DFT results

| Crystal | Symmetry | Theory | Result |
|---|---|---|---|
| Al8Ta | #139 | GGA-PBEsol | unit-cell volume 290.0 Å³; number of atoms in the cell 18 |
| Ni5V | #12 | GGA-PBEsol | unit-cell volume (12 atoms) 127.3 Å³ |
| Ti2CdMgO6 | #146 | r²SCAN | unit-cell volume (hexagonal axes) 329.1 Å³; number of formula units Z 3 |
| Au3Pd2Y3 | #189 | r²SCAN | unit-cell volume 170.0 Å³; number of atoms in the cell 8 |
| Re2NiZn2TeO14 | #163 | r2SCAN+rVV10 | unit-cell volume (40 atoms) 501.2 Å³; volume per atom 12.53 Å³ |
| NpLa2O4S | #38 | r2SCAN+U | unit-cell volume (Z = 2) 287.0 Å³ |
| PdFe2Sb6 | #18 | r2SCAN+rVV10 | unit-cell volume 383.8 Å³; number of atoms in the cell 18; volume per atom 21.32 Å³ |
| Au2TaNb2 | #69 | HSE | unit-cell volume 350.8 Å³; number of atoms in the cell 20 |
| Co4TiZr | #216 | r²SCAN | unit-cell volume 317.8 Å³; number of formula units Z 4; volume per atom 13.24 Å³ |
| ThY2Te3 | #187 | r2SCAN+rVV10 | unit-cell volume (6 atoms) 179.9 Å³ |
| HfSi2P4 | #160 | r²SCAN | unit-cell volume (hexagonal axes, Z = 3) 440.8 Å³ |
| Ga4AlP2Bi3 | #8 | HSE12s | unit-cell volume 532.5 Å³; number of formula units Z 2 |